Computed values

## HoSe$_2$ in P4/nmm
r2SCAN + spin-orbit coupling results
remark: The undoped crystal's own electrons and holes change the coefficient by 10 μV/K or more up to 10²⁰ per cm³ at 300 K, up to 10²¹ at 600 K and up to 10²¹ at 900 K, and the second set's often at heavier doping and lower temperature too. Those values hang on the overlap, and on giving electrons and holes the same relaxation time. r2SCAN can close a real gap
undoped carriers of each sign (300 K): 3.8e+21 per cm³
undoped carriers of each sign (600 K): 3.8e+21 per cm³
undoped carriers of each sign (900 K): 3.8e+21 per cm³

## CaAgAs in P-62m
r2SCAN + spin-orbit coupling results
remark: The undoped crystal's own electrons and holes change the coefficient by 10 μV/K or more up to 10¹⁸ per cm³ at 300 K, up to 10¹⁹ at 600 K and up to 10¹⁹ at 900 K, and the second set's often at heavier doping and lower temperature too. Those values hang on the gap, and on giving electrons and holes the same relaxation time. r2SCAN usually makes a gap too narrow. HSE06 gives these bands a gap of 0.07 eV
undoped carriers of each sign (300 K): 1.3e+18 per cm³
undoped carriers of each sign (600 K): 6e+18 per cm³
undoped carriers of each sign (900 K): 1.3e+19 per cm³

## Sb$_2$Te$_2$S in R$\bar{3}$m
HSE06 + spin-orbit coupling results
undoped carriers of each sign (300 K): 2.2e+16 per cm³
undoped carriers of each sign (600 K): 4.7e+17 per cm³
undoped carriers of each sign (900 K): 2.6e+18 per cm³

## holmium arsenide in Fm$\bar{3}$m
DFT-HSE06 results
undoped carriers of each sign (300 K): 2.8e+20 per cm³
undoped carriers of each sign (600 K): 2.9e+20 per cm³
undoped carriers of each sign (900 K): 3.1e+20 per cm³